Q: What does r²SCAN+U give for MgCoP₄O₁₂ (C2/c)?
A: The formation energy is -2.5 eV per atom.

Q: What does r²SCAN give for BaCuInP₂ (barium copper indium phosphide) (C2/m)?
A: The electrons per atom (filled shells, Ba 5p) is 6.0, the band centre from the valence band top (filled shells, Ba 5p) is -14.08 eV, the electrons per atom (filled shells, Cu 3d) is 9.8, the band centre from the valence band top (filled shells, Cu 3d) is -2.94 eV, the electrons per atom (filled shells, In 5s) is 1.0 and the band centre from the valence band top (filled shells, In 5s) is -7.04 eV.

Task: estimate the HSE result for CdBe₃STe₃ (R3m).
Answer: calculated smallest direct gap 2.444 eV and hole mass (harmonic mean over directions) 0.350 m_e

Q: What does HSE give for CaNb2S4 (Pbcm)?
A: The calculated band gap is 1.1 eV.

Q: What does r²SCAN with HSE06 band edges give for Cs₃LiTi₇O₁₆ (cesium lithium titanium oxide) (P1) (remark: only lower bounds)?
A: The n type limit below conduction band is 0.00 eV.

Q: What does r²SCAN give for YSc₃C₂Te₂ (P3m1)?
A: The nearest neighbours (Sc–C) is 2.42 Å, the nearest neighbours (Y–C) is 2.49 Å and the nearest neighbours (Sc–Te) is 2.94 Å.

Q: What does r²SCAN give for Ba3InPu2O9 (P-3m1)?
A: The site moments (Pu) is 3.14 μB.

Task: estimate the r²SCAN+rVV10 result for InTa₄Te₆Se₂ (Imm2).
Answer: field gradient Vzz (In) -3.98 ×10²¹ V/m², field gradient's asymmetry (In) 0.47, quadrupole coupling size (In) 74.4 MHz, highest NQR line (In) 12.2 MHz, field gradient Vzz (Se) -2.44 ×10²¹ V/m² and field gradient's asymmetry (Se) 0.16

Task: estimate the HSE result for the Mg_Li defect in Rb₅LiO₂Te (P4/mmm).
Answer: transition level above valence band (+1/0) 1.31 eV and transition level below conduction band (+1/0) 0.64 eV

Task: estimate the r²SCAN result for K₄IBrCl₂F₄ (Amm2) (biaxial ε∥ = -1.5%, (001) plane).
Answer: lowest optical phonon at the zone centre (negative if imaginary) 49.18 cm⁻¹, mean electronic relative permittivity 2.535 and long-wavelength refractive index (mean over directions) 1.592

Q: What does PBEsol+DMFT at 600 K with a fixed double counting give for C14 TaMn₂?
A: The magnetic ions' share of the states at the poorer edge of the gap by DMFT, taken as 0 if there is no gap or a wide band sets it is 0.00 %.

Q: What does r²SCAN give for the Hf-Al compound HfAl₈ (I4/mmm)?
A: The interband ε2 (3 eV) is 18 and the interband ε2 (5 eV) is 4.7.

Q: What does r²SCAN give for a film of crystalline Ti₃Ta on a-Al₂O₃, with 4.5 O/nm² at the interface (remark: a learned potential made the glass)?
A: The work function of the parted electrode is 4.158 eV and the unrelaxed work of separation is 3.061 J/m².

Task: estimate the r²SCAN result for Sc₈P₃OS₃ (R3̄m).
Answer: field gradient Vzz (P) -0.68 ×10²¹ V/m², field gradient's asymmetry (P) 0.38, field gradient Vzz (O) 0.50 ×10²¹ V/m², field gradient's asymmetry (O) 0.00, quadrupole coupling size (O) 0.310 MHz and highest NQR line (O) 0.093 MHz

Task: estimate the r²SCAN + SOC result for BaScAsH₂ (Cmcm).
Answer: valence spin splitting 0.00 meV, valence spin splitting coefficient α 0.00 eV Å, conduction spin splitting 0.00 meV and conduction spin splitting coefficient α 0.00 eV Å

Task: estimate the HSE result for RaSrSe₂ (radium strontium selenide) (R3̄m).
Answer: calculated least direct gap 3.30 eV, calculated band gap with spin-orbit coupling 2.79 eV and calculated least direct gap with spin-orbit coupling 3.12 eV

Q: What does r²SCAN+rVV10 give for Ba3Sn2P4 (P21/c)?
A: The net magnetic moment is 0.0 μB per atom.

Q: What does r²SCAN+rVV10 with HSE06 band edges give for the cubic Ta₃Al₂C(100)/cubic CaO(100) interface (remark: this method failed a lab check: a barrier's change between two metals on one substrate)?
A: The electron barrier is 1.17 eV and the hole barrier is 4.14 eV.

Task: estimate the r²SCAN result for LiLaCo₂₆Ni₁₄Al₄B₁₂ (R3m).
Answer: largest atomic moment 1.59 μB, magnetisation 0.79 T, size of the spin polarisation at Fermi level 39 % and lead of parallel spins over the best other order 10 meV per magnetic atom

Task: estimate the r²SCAN+rVV10 result for the (0001) surface of MgCd2P2 (P-3m1).
Answer: surface energy 0.7 J/m²

Task: estimate the r²SCAN result for AgZnVS3O (P1) (remark: doubtful).
Answer: long-wavelength refractive index (mean over directions) 2.687

Q: What does r²SCAN give for Ge₃As₄ (P4̄3m)?
A: The static dielectric constant is 18.

Task: estimate the r²SCAN result for HfWSi (Ima2).
Answer: volume 16 Å³ per atom

Task: estimate the HSE result for Zr₃Pd₄P₄ (zirconium palladium phosphide) (I4̄2m).
Answer: lowest optical phonon at the zone centre (negative if imaginary) -57.68 cm⁻¹

Q: What does r²SCAN give for EuPtIn4 (Cmcm)?
A: The electrons per atom (filled shells, In 5s) is 1.1, the band centre from the Fermi level (filled shells, In 5s) is -5.62 eV, the electrons per atom (filled shells, In 5p) is 1.9 and the band centre from the Fermi level (filled shells, In 5p) is -3.16 eV.

Q: What does SevenNet-l3i5 (machine-learned potential) give for CsKPdICl3 (Pm)?
A: The bulk modulus is 9 GPa.

Q: What does r²SCAN give for PtSiP (P2₁/c)?
A: The volume is 16 Å³ per atom.

Task: estimate the PET-OMAD-S (machine-learned potential) result for Li₂PbSe₂ (lithium lead selenide) (P3̄m1).
Answer: lowest optical phonon at the zone centre (negative if imaginary) 63.02 cm⁻¹

Task: estimate the PBEsol+DMFT result for the Y-Rh-Cu compound Y₂Rh₃Cu (R3̄m).
Answer: largest lasting moment of a d shell in the paramagnet 0.076 μB, largest instantaneous moment of a d shell 1.210 μB and mass enhancement of the quasiparticles 1.095

Q: What does r²SCAN+rVV10 give for Cs2ZrBr5I (I4mm) (+1.6% biaxial strain in the (100) plane, other dimensions held)?
A: The calculated band gap is 2.7 eV.

Q: What does TASK give for BaCuScS₃ (barium copper scandium sulfide) (Cmcm)?
A: The calculated excess of the least direct gap over the band gap in TASK is 0.15 eV.

Task: estimate the r²SCAN result for Ti2MoN4 (Cm).
Answer: density 5.82 g/cm³, cohesive energy 6.19 eV/atom and states at Fermi level 0.22 per eV per atom